FePO4 [C2, monoclinic]
functional: mBEEF
total magnetic moment: 0.00 μB per formula unit

Mg4Se3S [R3m, rhombohedral]
functional: HSE06
total magnetic moment: 0.00 μB per formula unit

CoAg4Sn [C2/m]
functional: PBEsol
remark: another spin order may be lower
total magnetic moment: 1.37 μB per formula unit

HgPuI3 [P-1]
functional: r²SCAN+rVV10
total magnetic moment: 0.00 μB per formula unit

Rb3Cr3Se2S4 [P1, triclinic]
functional: HSE06
remark: another spin order may be lower
total magnetic moment: 9.0 μB per formula unit

AlTi2O5 [Cmcm, orthorhombic]
functional: r²SCANh
total magnetic moment: 0.00 μB per formula unit

Sc2W3O12 [R32, rhombohedral]
functional: r2SCAN
total magnetic moment: 0.00 μB per formula unit

CrFe2B4 [Immm, orthorhombic]
functional: r2SCAN
total magnetic moment: 0.00 μB per formula unit